DFT results

When Li8Se3O (space group Pm-3m) is calculated with RPBE (remark: doubtful: it includes the strain energy of another functional's geometry), the mixing energy relative to Li2O and Li2Se in the Fm-3m structure is 112.1 meV per atom.